Within PBE+U, AlMnTl$_2$O$_4$ [Imma] is found to have a volume of the unit cell (32 atoms) of 428.8 Å³ and a volume per atom of 13.40 Å³.
Within DFT-r2SCAN, MoAgBa$_2$O$_6$ [C2/m] is found to have a volume of the unit cell (Z = 2) of 288.8 Å³.
Within DFT-r2SCAN, Nb$_8$Li$_3$Na$_5$O$_{24}$ [R3] is found to have a volume of the unit cell (hexagonal axes, 120 atoms) of 1390 Å³ and a volume per atom of 11.58 Å³.
Within SevenNet-0 (machine-learned potential), InAlK$_2$Te$_4$ [I$\bar{4}$2m] is found to have a volume of the unit cell of 564.8 Å³ and a number of atoms in the cell of 16.
HPbSI [C2/m] was studied in rVV10, where its volume of the unit cell equals 425.4 Å³, its number of atoms in the cell equals 16 and its volume per atom equals 26.59 Å³.
WVB$_4$ [P$\bar{6}$m2] was studied in PET-OMat-S (machine-learned potential), where its volume of the unit cell equals 105.9 Å³ and its number of formula units Z equals 2.
Within rev-vdW-DF2, PtLi$_2$Sb [F$\bar{4}$3m] is found to have a volume of the unit cell of 261.5 Å³ and a number of formula units Z of 4.
PdFe$_3$Sc$_4$ [Cmmm] was studied in PET-OMat-S (machine-learned potential) (remark: doubtful: it relaxed to a cell whose proportions differ from the given one's by over 8%), where its volume of the unit cell (Z = 2) equals 254.5 Å³.
ordered Mg₀.₇₅Cd₀.₂₅S₀.₂₅Se₀.₂₅Te₀.₅ [Cm] was studied in DFT-r2SCAN, where its volume of the unit cell (16 atoms) equals 468.8 Å³ and its volume per atom equals 29.30 Å³.
Within DFT-r2SCAN, Ga$_5$AgCu$_3$ [I$\bar{4}$m2] is found to have a volume of the unit cell of 291.1 Å³ and a number of formula units Z of 2.
Within DFT-r2SCAN, D023 hafnium trialuminide is found to have a volume of the unit cell (Z = 4) of 269.6 Å³.
Within DFT-PBE, lutetium manganite [Pnma] is found to have a volume of the unit cell of 223.4 Å³, a number of atoms in the cell of 20 and a volume per atom of 11.17 Å³.
Rh$_2$Nb [Cmmm] was studied in GAM, where its volume of the unit cell (Z = 4) equals 183.3 Å³.
Ni$_5$Fe$_7$ [P4/mmm] was studied in DFT-r2SCAN, where its volume of the unit cell equals 135.6 Å³ and its number of formula units Z equals 1.
Within DFT-PBE, La$_4$Se$_3$S$_2$O$_2$ [Amm2] is found to have a volume of the unit cell (22 atoms) of 569.7 Å³ and a volume per atom of 25.90 Å³.
Within DFT-PBE, ZnMn [Pm$\bar{3}$m] is found to have a volume of the unit cell (Z = 1) of 26.73 Å³.
SnBaS$_3$ [Pnma] was studied in HSE06+D3, where its volume of the unit cell (20 atoms) equals 467.8 Å³.
ZrBiF$_7$ [P2$_1$] was studied in DFT-r2SCAN, where its volume of the unit cell (Z = 2) equals 296.3 Å³.
SnCs$_3$F$_7$ [P4/mbm] was studied in DFT-r2SCAN, where its volume of the unit cell equals 465.1 Å³ and its number of atoms in the cell equals 22.
ZnMn$_3$La$_4$Si$_4$B$_{12}$ [C222] was studied in DFT-r2SCAN, where its volume of the unit cell (Z = 2) equals 654.2 Å³.
Ga$_3$NiSc$_3$Ge$_2$ [P$\bar{6}$2m] was studied in DFT-PBEsol, where its volume of the unit cell equals 147.7 Å³ and its number of formula units Z equals 1.
Within DFT-r2SCAN, Rh$_3$CaGe$_2$ [P6/mmm] is found to have a volume of the unit cell (Z = 1) of 102.2 Å³ and a volume per atom of 17.03 Å³.
Within DFT-r2SCAN, Pd$_2$MgSrSi$_2$ [P$\bar{3}$m1] is found to have a volume of the unit cell of 116.5 Å³ and a number of formula units Z of 1.
YLiS$_2$ [P4/mmm] was studied in DFT-PBEsol, where its volume of the unit cell (4 atoms) equals 78.56 Å³.